First-principles data

TlIO4 in I41/a, electrons as charge carriers / r2SCAN + SOC / S at carrier concentration 1e+18 cm⁻³ and T = 300 K: -581 μV/K / S at carrier concentration 1e+19 cm⁻³ and T = 300 K: -384 μV/K / S at carrier concentration 1e+20 cm⁻³ and T = 300 K: -196 μV/K / S at carrier concentration 1e+21 cm⁻³ and T = 300 K: -62 μV/K
TaGaSr2O6 in I4/m, electrons as charge carriers / HSE06 + SOC / S at carrier concentration 1e+18 cm⁻³ and T = 300 K: -576 μV/K / S at carrier concentration 1e+19 cm⁻³ and T = 300 K: -380 μV/K / S at carrier concentration 1e+20 cm⁻³ and T = 300 K: -204 μV/K / S at carrier concentration 1e+21 cm⁻³ and T = 300 K: -84 μV/K
Al4CdAs4S in R3m, hole transport / HSE06 + SOC / S at carrier concentration 1e+18 cm⁻³ and T = 300 K: 418 μV/K / S at carrier concentration 1e+19 cm⁻³ and T = 300 K: 226 μV/K / S at carrier concentration 1e+20 cm⁻³ and T = 300 K: 88 μV/K / S at carrier concentration 1e+21 cm⁻³ and T = 300 K: 39 μV/K
YCoO3 in Pnma, holes / r2SCAN+U + SOC (remark: The holes are so heavy that they may hop rather than move in bands, which the calculation assumes) / S at carrier concentration 1e+18 cm⁻³ and T = 300 K: 841 μV/K / S at carrier concentration 1e+19 cm⁻³ and T = 300 K: 643 μV/K / S at carrier concentration 1e+20 cm⁻³ and T = 300 K: 444 μV/K / S at carrier concentration 1e+21 cm⁻³ and T = 300 K: 248 μV/K
Pb2TmSbO6 in R-3, electrons / HSE06 hybrid DFT / S at carrier concentration 1e+18 cm⁻³ and T = 300 K: -478 μV/K / S at carrier concentration 1e+19 cm⁻³ and T = 300 K: -283 μV/K / S at carrier concentration 1e+20 cm⁻³ and T = 300 K: -112 μV/K / S at carrier concentration 1e+21 cm⁻³ and T = 300 K: -29 μV/K
BiP5 in P21/m, electrons as charge carriers / HSE06 + SOC / S at carrier concentration 1e+18 cm⁻³ and T = 300 K: -22 μV/K / S at carrier concentration 1e+19 cm⁻³ and T = 300 K: -30 μV/K / S at carrier concentration 1e+20 cm⁻³ and T = 300 K: -66 μV/K / S at carrier concentration 1e+21 cm⁻³ and T = 300 K: -33 μV/K
BrCl in Cmcm, hole transport / r2SCAN + SOC / S at carrier concentration 1e+18 cm⁻³ and T = 300 K: 635 μV/K / S at carrier concentration 1e+19 cm⁻³ and T = 300 K: 437 μV/K / S at carrier concentration 1e+20 cm⁻³ and T = 300 K: 244 μV/K / S at carrier concentration 1e+21 cm⁻³ and T = 300 K: 87 μV/K
zinc blende Ge0.5Si0.5, electrons as charge carriers / HSE06 + SOC / S at carrier concentration 1e+18 cm⁻³ and T = 300 K: -508 μV/K / S at carrier concentration 1e+19 cm⁻³ and T = 300 K: -312 μV/K / S at carrier concentration 1e+20 cm⁻³ and T = 300 K: -134 μV/K / S at carrier concentration 1e+21 cm⁻³ and T = 300 K: -37 μV/K
Ba2LuNbO6 in Fm-3m, electrons / HSE06 + SOC / S at carrier concentration 1e+18 cm⁻³ and T = 300 K: -642 μV/K / S at carrier concentration 1e+19 cm⁻³ and T = 300 K: -445 μV/K / S at carrier concentration 1e+20 cm⁻³ and T = 300 K: -255 μV/K / S at carrier concentration 1e+21 cm⁻³ and T = 300 K: -89 μV/K
LiBF4 in P3121, electrons as charge carriers / HSE06 + SOC / S at carrier concentration 1e+18 cm⁻³ and T = 300 K: -449 μV/K / S at carrier concentration 1e+19 cm⁻³ and T = 300 K: -255 μV/K / S at carrier concentration 1e+20 cm⁻³ and T = 300 K: -93 μV/K / S at carrier concentration 1e+21 cm⁻³ and T = 300 K: -21 μV/K
Zr2O9As2 in C2/m, hole transport / r2SCAN + SOC / S at carrier concentration 1e+18 cm⁻³ and T = 300 K: 705 μV/K / S at carrier concentration 1e+19 cm⁻³ and T = 300 K: 507 μV/K / S at carrier concentration 1e+20 cm⁻³ and T = 300 K: 309 μV/K / S at carrier concentration 1e+21 cm⁻³ and T = 300 K: 122 μV/K
Cu2GeS3 in Imm2, electrons / r2SCAN + SOC (remark: The undoped crystal's own electrons and holes change the coefficient by 10 μV/K or more up to 10¹⁹ per cm³ at 300 K, up to 10²⁰ at 600 K and up to 10²⁰ at 900 K, and the second set's often at heavier doping and lower temperature too. Those values hang on the overlap, and on giving electrons and holes the same relaxation time. r2SCAN can close a real gap. HSE06 gives these bands a gap of 0.65 eV) / S at carrier concentration 1e+18 cm⁻³ and T = 300 K: -8 μV/K / S at carrier concentration 1e+19 cm⁻³ and T = 300 K: -29 μV/K / S at carrier concentration 1e+20 cm⁻³ and T = 300 K: -90 μV/K / S at carrier concentration 1e+21 cm⁻³ and T = 300 K: -31 μV/K
lautite (CuAsS), electrons as charge carriers / r2SCAN + SOC (remark: The undoped crystal's own electrons and holes change the coefficient by 10 μV/K or more up to 10¹⁹ per cm³ at 300 K, up to 10²⁰ at 600 K and up to 10²⁰ at 900 K, and the second set's often at heavier doping and lower temperature too. Those values hang on the overlap, and on giving electrons and holes the same relaxation time. r2SCAN can close a real gap. HSE06 gives these bands a gap of 0.57 eV) / S at carrier concentration 1e+18 cm⁻³ and T = 300 K: -62 μV/K / S at carrier concentration 1e+19 cm⁻³ and T = 300 K: -120 μV/K / S at carrier concentration 1e+20 cm⁻³ and T = 300 K: -129 μV/K / S at carrier concentration 1e+21 cm⁻³ and T = 300 K: -36 μV/K
Be2NaRb3F8 in P-3m1, hole transport / r2SCAN + SOC (remark: The holes are so heavy that they may hop rather than move in bands, which the calculation assumes) / S at carrier concentration 1e+18 cm⁻³ and T = 300 K: 809 μV/K / S at carrier concentration 1e+19 cm⁻³ and T = 300 K: 611 μV/K / S at carrier concentration 1e+20 cm⁻³ and T = 300 K: 412 μV/K / S at carrier concentration 1e+21 cm⁻³ and T = 300 K: 214 μV/K
ordered Mg0.5Cd0.5S in P3m1, hole transport / HSE06 + SOC / S at carrier concentration 1e+18 cm⁻³ and T = 300 K: 580 μV/K / S at carrier concentration 1e+19 cm⁻³ and T = 300 K: 384 μV/K / S at carrier concentration 1e+20 cm⁻³ and T = 300 K: 207 μV/K / S at carrier concentration 1e+21 cm⁻³ and T = 300 K: 67 μV/K
O3-RhNaO2 in R-3m, electrons as charge carriers / HSE06 + SOC / S at carrier concentration 1e+18 cm⁻³ and T = 300 K: -633 μV/K / S at carrier concentration 1e+19 cm⁻³ and T = 300 K: -436 μV/K / S at carrier concentration 1e+20 cm⁻³ and T = 300 K: -243 μV/K / S at carrier concentration 1e+21 cm⁻³ and T = 300 K: -87 μV/K
ZrSc3Ag3S8 in R-3m, electrons as charge carriers / r2SCAN + SOC (remark: The undoped crystal's own electrons and holes change the coefficient by 10 μV/K or more up to 10¹⁸ per cm³ at 900 K, and the second set's often at heavier doping and lower temperature too. Those values hang on the gap, and on giving electrons and holes the same relaxation time. r2SCAN usually makes a gap too narrow. HSE06 gives these bands a gap of 2.13 eV) / S at carrier concentration 1e+18 cm⁻³ and T = 300 K: -603 μV/K / S at carrier concentration 1e+19 cm⁻³ and T = 300 K: -407 μV/K / S at carrier concentration 1e+20 cm⁻³ and T = 300 K: -227 μV/K / S at carrier concentration 1e+21 cm⁻³ and T = 300 K: -107 μV/K
Cu2SiTe2Se in Cmc21, electrons as charge carriers / r2SCAN + SOC (remark: The undoped crystal's own electrons and holes change the coefficient by 10 μV/K or more up to 10¹⁹ per cm³ at 600 K and up to 10²⁰ at 900 K, and the second set's often at heavier doping and lower temperature too. Those values hang on the gap, and on giving electrons and holes the same relaxation time. r2SCAN usually makes a gap too narrow. HSE06 gives these bands a gap of 0.94 eV) / S at carrier concentration 1e+18 cm⁻³ and T = 300 K: -513 μV/K / S at carrier concentration 1e+19 cm⁻³ and T = 300 K: -318 μV/K / S at carrier concentration 1e+20 cm⁻³ and T = 300 K: -144 μV/K / S at carrier concentration 1e+21 cm⁻³ and T = 300 K: -41 μV/K
MoCaSr2O6 in P21/c, electrons as charge carriers / HSE06 + SOC / S at carrier concentration 1e+18 cm⁻³ and T = 300 K: -584 μV/K / S at carrier concentration 1e+19 cm⁻³ and T = 300 K: -389 μV/K / S at carrier concentration 1e+20 cm⁻³ and T = 300 K: -214 μV/K / S at carrier concentration 1e+21 cm⁻³ and T = 300 K: -81 μV/K
SrSnTa2O7 in I-4m2, holes / HSE06 + SOC / S at carrier concentration 1e+18 cm⁻³ and T = 300 K: 540 μV/K / S at carrier concentration 1e+19 cm⁻³ and T = 300 K: 342 μV/K / S at carrier concentration 1e+20 cm⁻³ and T = 300 K: 146 μV/K / S at carrier concentration 1e+21 cm⁻³ and T = 300 K: 20 μV/K
InBiS2 in R-3m, electrons as charge carriers / r2SCAN + SOC (remark: The undoped crystal's own electrons and holes change the coefficient by 10 μV/K or more up to 10²¹ per cm³ at 300 K, up to 10²¹ at 600 K and up to 10²¹ at 900 K, and the second set's often at heavier doping and lower temperature too. Those values hang on the overlap, and on giving electrons and holes the same relaxation time. r2SCAN can close a real gap. HSE06 gives these bands no gap) / S at carrier concentration 1e+20 cm⁻³ and T = 300 K: -1 μV/K / S at carrier concentration 1e+21 cm⁻³ and T = 300 K: -1 μV/K
Ca3P4 in Fdd2, holes / r2SCAN + SOC (remark: The undoped crystal's own electrons and holes change the coefficient by 10 μV/K or more up to 10¹⁹ per cm³ at 900 K, and the second set's often at heavier doping and lower temperature too. Those values hang on the gap, and on giving electrons and holes the same relaxation time. r2SCAN usually makes a gap too narrow. HSE06 gives these bands a gap of 1.47 eV) / S at carrier concentration 1e+18 cm⁻³ and T = 300 K: 671 μV/K / S at carrier concentration 1e+19 cm⁻³ and T = 300 K: 473 μV/K / S at carrier concentration 1e+20 cm⁻³ and T = 300 K: 277 μV/K / S at carrier concentration 1e+21 cm⁻³ and T = 300 K: 87 μV/K
ZnBe2Se3 in Cc, electrons / HSE06 + SOC / S at carrier concentration 1e+18 cm⁻³ and T = 300 K: -402 μV/K / S at carrier concentration 1e+19 cm⁻³ and T = 300 K: -220 μV/K / S at carrier concentration 1e+20 cm⁻³ and T = 300 K: -103 μV/K / S at carrier concentration 1e+21 cm⁻³ and T = 300 K: -27 μV/K
NbCuO3 in P21/c, electrons as charge carriers / HSE06 + SOC / S at carrier concentration 1e+18 cm⁻³ and T = 300 K: -544 μV/K / S at carrier concentration 1e+19 cm⁻³ and T = 300 K: -347 μV/K / S at carrier concentration 1e+20 cm⁻³ and T = 300 K: -167 μV/K / S at carrier concentration 1e+21 cm⁻³ and T = 300 K: -78 μV/K